DFT-LDA predicts that TiSTe (P2/m) has a unit cell volume of 128.6 Å³, a number of atoms in the cell of 6 and a volume per atom of 21.44 Å³. DFT (PBE) gives Cd$_5$PbTe$_6$ (C2/m, no. 12) a unit cell volume of 717.1 Å³ and a number of atoms in the cell of 24. PET-OMAD-S (machine-learned potential) predicts that Mg8Ag6AlGa (I4/mmm) has a unit cell volume of 573.2 Å³ and a number of formula units Z of 2. r2SCAN meta-GGA predicts that LuAsO$_3$ (R-3c, no. 167) has a unit cell volume (hexagonal axes) of 415.1 Å³ and a number of formula units Z of 6.